DFT results

We ran r²SCAN + spin-orbit coupling on p-type conduction in PbFCl-type strontium bromide fluoride and found that its maximum power factor divided by relaxation time at room temperature is 8.1 ×10¹⁰ W/(m K² s), its maximum power factor divided by relaxation time at 600 K is 19 ×10¹⁰ W/(m K² s) and its maximum power factor divided by relaxation time at 900 K is 25 ×10¹⁰ W/(m K² s).
We ran HSE06 + spin-orbit coupling on CB electrons in Au7P10I in P-31m, no. 162 and found that its highest power factor normalised by the relaxation time at room temperature with a Seebeck coefficient of magnitude no less than 100 microvolts per K is 3.1 ×10¹⁰ W/(m K² s), its highest power factor normalised by the relaxation time at 600 K with a Seebeck coefficient of magnitude no less than 100 microvolts per K is 8.1 ×10¹⁰ W/(m K² s) and its highest power factor normalised by the relaxation time at 900 K with a Seebeck coefficient of magnitude no less than 100 microvolts per K is 28 ×10¹⁰ W/(m K² s).
We ran HSE06 + spin-orbit coupling on CB electrons in BaNaSbS3 in P21/c, no. 14 and found that its maximum power factor divided by relaxation time at room temperature is 9.8 ×10¹⁰ W/(m K² s), its maximum power factor divided by relaxation time at 600 K is 21 ×10¹⁰ W/(m K² s) and its maximum power factor divided by relaxation time at 900 K is 30 ×10¹⁰ W/(m K² s).
We ran r²SCAN + spin-orbit coupling on CB electrons in monoclinic BiBa2SbO6 and found that its highest power factor normalised by the relaxation time at room temperature with a Seebeck coefficient of magnitude no less than 100 microvolts per K is 9.0 ×10¹⁰ W/(m K² s).
When holes in CdIn2SiAs4 in I-42m is calculated with r²SCAN + spin-orbit coupling (remark: The undoped crystal's own electrons and holes change the coefficient by 10 μV/K or more up to 10¹⁹ per cm³ at 900 K, and the second set's often at heavier doping and lower temperature too. Those values hang on the gap, and on giving electrons and holes the same relaxation time. r2SCAN usually makes a gap too narrow. HSE06 gives these bands a gap of 0.94 eV), the maximum power factor divided by relaxation time at room temperature is 9.4 ×10¹⁰ W/(m K² s), the maximum power factor divided by relaxation time at 600 K is 32 ×10¹⁰ W/(m K² s) and the maximum power factor divided by relaxation time at 900 K is 55 ×10¹⁰ W/(m K² s).
We ran r²SCAN + spin-orbit coupling on holes in La2AgCuO2S2 in P-4m2 and found that its maximum power factor divided by relaxation time at room temperature is 10 ×10¹⁰ W/(m K² s), its maximum power factor divided by relaxation time at 600 K is 21 ×10¹⁰ W/(m K² s) and its maximum power factor divided by relaxation time at 900 K is 29 ×10¹⁰ W/(m K² s).
When CB electrons in Al2GaTe3 in C2/m, no. 12 is calculated with HSE06 + spin-orbit coupling, the highest power factor normalised by the relaxation time at room temperature with a Seebeck coefficient of magnitude no less than 100 microvolts per K is 16 ×10¹⁰ W/(m K² s).
We ran r²SCAN + spin-orbit coupling on CB electrons in monoclinic caesium hydrogen sulphate and found that its maximum power factor divided by relaxation time at 600 K is 8.1 ×10¹⁰ W/(m K² s) and its maximum power factor divided by relaxation time at 900 K is 15 ×10¹⁰ W/(m K² s).
We ran r²SCAN + spin-orbit coupling on electrons in chopinite Mg3(PO4)2 in P21/c and found that its maximum power factor divided by relaxation time at room temperature is 2.9 ×10¹⁰ W/(m K² s), its maximum power factor divided by relaxation time at 600 K is 8.0 ×10¹⁰ W/(m K² s) and its maximum power factor divided by relaxation time at 900 K is 15 ×10¹⁰ W/(m K² s).
We ran r²SCAN + spin-orbit coupling on p-type conduction in Au2SrP4 in Fddd, no. 70 (remark: The undoped crystal's own electrons and holes change the coefficient by 10 μV/K or more up to 10¹⁸ per cm³ at 300 K, up to 10¹⁹ at 600 K and up to 10²⁰ at 900 K, and the second set's often at heavier doping and lower temperature too. Those values hang on the gap, and on giving electrons and holes the same relaxation time. r2SCAN usually makes a gap too narrow. HSE06 gives these bands a gap of 0.45 eV) and found that its maximum power factor divided by relaxation time at room temperature is 15 ×10¹⁰ W/(m K² s), its maximum power factor divided by relaxation time at 600 K is 29 ×10¹⁰ W/(m K² s) and its maximum power factor divided by relaxation time at 900 K is 38 ×10¹⁰ W/(m K² s).
When CB electrons in Sr3GeS4 in Pmn21, no. 31 is calculated with HSE06 + spin-orbit coupling, the maximum power factor divided by relaxation time at room temperature is 9.4 ×10¹⁰ W/(m K² s), the maximum power factor divided by relaxation time at 600 K is 27 ×10¹⁰ W/(m K² s) and the maximum power factor divided by relaxation time at 900 K is 53 ×10¹⁰ W/(m K² s).
We ran r²SCAN + spin-orbit coupling on CB electrons in CdAg2GeTeSe3 in Cm, no. 8 (remark: The undoped crystal's own electrons and holes change the coefficient by 10 μV/K or more up to 10¹⁸ per cm³ at 600 K and up to 10¹⁹ at 900 K, and the second set's often at heavier doping and lower temperature too. Those values hang on the gap, and on giving electrons and holes the same relaxation time. r2SCAN usually makes a gap too narrow. HSE06 gives these bands a gap of 0.65 eV) and found that its maximum power factor divided by relaxation time at room temperature is 0.89 ×10¹⁰ W/(m K² s), its maximum power factor divided by relaxation time at 600 K is 4.8 ×10¹⁰ W/(m K² s) and its maximum power factor divided by relaxation time at 900 K is 12 ×10¹⁰ W/(m K² s).